DFT results

* monoclinic BaFe2P4O14 [C2/c]: MACE-MPA-0 (machine-learned potential) (remark: not the ground state) unit cell volume 1111 Å³, number of formula units Z 4
* GaBNSb [P3m1]: DFT-r2SCAN unit cell volume (4 atoms) 60.60 Å³
* rhombohedral CaSnAs2 [R-3m]: r2SCAN+rVV10 unit-cell volume (hexagonal axes) 290.5 Å³, number of atoms in the cell 12
* cubic HoAl2 [Fd-3m]: DFT-r2SCAN (remark: not the ground state) unit-cell volume 474.9 Å³, number of atoms in the cell 24, volume per atom 19.79 Å³
* tetragonal Sr2PdPt3As4 [P-4m2]: DFT-r2SCAN volume of the conventional unit cell 200.0 Å³, number of formula units Z 1, volume per atom 20.00 Å³
* orthorhombic CaCuOS [Pmmm]: DFT-PBEsol unit cell volume 64.05 Å³, number of atoms in the cell 4
* orthorhombic Cs2HgCl4 [Pnma]: DFT (LDA) volume of the conventional unit cell (28 atoms) 890.4 Å³
* KCeUS4 [Imma]: r2SCAN+rVV10 volume of the unit cell (28 atoms) 866.6 Å³
* MgSc3Ru2 [P4/mmm]: WC unit cell volume (6 atoms) 110.9 Å³
* orthorhombic NbPt2 [Immm]: r2SCAN+D3(BJ)+SOC cell volume (Z = 2) 93.43 Å³
* tetragonal Ba2AuIn7 [P-4m2]: PET-OMAD-S (machine-learned potential) unit cell volume 281.9 Å³, number of atoms in the cell 10, volume per atom 28.19 Å³
* monoclinic AgAlGeSe2S2 [C2]: WC cell volume V 323.5 Å³, number of atoms in the cell 14, volume per atom 23.11 Å³
* orthorhombic YCoSn2 [Cmcm]: DFT-r2SCAN conventional cell volume 332.2 Å³, number of atoms in the cell 16
* monoclinic RbK2PuF6 [P21/c]: r2SCAN+U cell volume (Z = 2) 410.6 Å³
* SrCo2O3 [Cmmm]: DFT-r2SCAN unit cell volume (12 atoms) 156.4 Å³
* Ta5Nb3 [Im-3m]: DFT-r2SCAN unit-cell volume 288.6 Å³, number of atoms in the cell 16, volume per atom 18.04 Å³
* trigonal InGa2As2P [P3m1]: GFN1-xTB (tight binding) cell volume 288.7 Å³, number of atoms in the cell 12
* monoclinic NbW2S5Te [Cm]: rev-vdW-DF2 unit cell volume 353.8 Å³, number of formula units Z 2
* hexagonal Sr2Zn3Al [P-6m2]: DFT-r2SCAN volume of the conventional unit cell (6 atoms) 153.1 Å³, volume per atom 25.52 Å³
* tetragonal Ag2HgSiS4 [I-42m]: DFT-r2SCAN unit-cell volume 358.6 Å³, number of formula units Z 2
* tetragonal ZrO2: LAK cell volume V 70.08 Å³, number of atoms in the cell 6
* rhombohedral TlMgGaO4 [R3m]: DFT-r2SCAN cell volume (hexagonal axes, 21 atoms) 256.2 Å³
* tetragonal PdPtAu2Zn4 [P4/mmm]: DFT-PBE unit cell volume (8 atoms) 122.3 Å³, volume per atom 15.29 Å³
* tetragonal AuInSn [P42/mmc]: optB86b-vdW unit cell volume 148.4 Å³, number of formula units Z 2
* tetragonal RhGa2In [I-4m2]: MACE-MPA-0 (machine-learned potential) cell volume (8 atoms) 135.9 Å³
* rhombohedral (H3O)PbI3 [R3]: DFT-PBE unit cell volume (hexagonal axes, 48 atoms) 1538 Å³
* AuCoSn2 [P3m1]: PET-OMat-S (machine-learned potential) volume of the unit cell (12 atoms) 241.1 Å³
* Au4InSn [R3]: PET-OMAD-S (machine-learned potential) conventional cell volume (hexagonal axes) 350.4 Å³, number of formula units Z 3
* cubic Rb2TeO4 [Fd-3m]: DFT-r2SCAN cell volume (56 atoms) 1124 Å³, volume per atom 20.08 Å³
* cubic SbAs [P213]: r2SCAN+rVV10 unit cell volume (8 atoms) 225.0 Å³, volume per atom 28.13 Å³
* defect chalcopyrite ZnAl2Te4: DFT (LDA) cell volume V (Z = 2) 408.6 Å³
* rhombohedral BiAsTe3 [R3m]: rVV10 unit cell volume (hexagonal axes) 490.2 Å³, number of atoms in the cell 15, volume per atom 32.68 Å³